Computed values

- Ho3GaS6 (space group Cmc21, #36), (010) slab, terminated by 2 S, with S beneath: r2SCAN (remark: 4f levels left out) theoretical gap at face 1.34 eV
- K2SrCu(NO2)6 (space group Fmmm, #69), (100) slab, terminated by a half layer of K2O4, with N beneath: r2SCAN theoretical gap at face 0.80 eV
- Sr3W2O9 (space group C2/c, #15), (110) slab, terminated by a half layer of O, with O, W, SrO, a half layer of O and SrO beneath: r2SCAN theoretical gap at face 3.18 eV
- Cs2Mn(SO4)2·6H2O (space group P21/c, #14), (10-2) slab, H-terminated, with H and H beneath: r2SCAN+U theoretical gap at face 4.20 eV
- Cs2WS4 (space group Pnma, #62), (101) slab, terminated by 2 S, with Cs beneath: r2SCAN+rVV10 theoretical gap at face 1.91 eV
- Egyptian blue (CaCuSi4O10), (001) slab, terminated by a half layer of Ca, with CuO4 beneath: r2SCAN theoretical gap at face 2.15 eV
- La2HfO5 (space group Pnma, #62), (210) slab, terminated by 3 O, with 2 O beneath: r2SCAN theoretical gap at face 4.21 eV
- MnFe(PO4)2 (space group Pmn21, #31), (100) slab, terminated by 2 O, with MnFeP2O4 beneath: r2SCAN+U theoretical gap at face 1.60 eV
- Na2O2 (space group P-62m, #189), (10-10) slab, Na-terminated, with 2 O, Na and Na2O2 beneath: r2SCAN theoretical gap at face 1.56 eV
- molysite (FeCl3) (space group R-3, #148), (10-14) slab, Cl-terminated, with FeCl2 beneath: r2SCAN+U+rVV10 theoretical gap at face 1.98 eV
- ReOF4 (space group C2/c), (100) surface, ending in half a plane of F over F, 2 F, Re, OF, Re and OF: r2SCAN+rVV10 theoretical gap at face 1.57 eV
- MnPS3 (space group C2/m, #12), (11-2) slab, terminated by S (out of PS), with S, Mn, P (out of PS) and S beneath: r2SCAN+rVV10 theoretical gap at face 1.88 eV
- PBr7 (space group Pnma, #62), (110) slab, terminated by a half layer of Br, with a half layer of Br, Br, Br, a half layer of Br, a half layer of Br and P beneath: r2SCAN+rVV10 theoretical gap at face 1.36 eV
- K3NbS4 (space group Pnma), (011) surface, ending in S over KS: r2SCAN+rVV10 theoretical gap at face 2.68 eV
- Ca4FeN4 (space group Ibca), (011) surface, ending in N over half a plane of N, Ca, Fe, Ca, Ca, 2 N, 2 Ca and N: r2SCAN theoretical gap at face 0.56 eV
- PbFCl-type NdSF, (100) slab, terminated by a half layer of NdSF, with NdSF beneath: r2SCAN (remark: 4f levels left out) theoretical gap at face 1.66 eV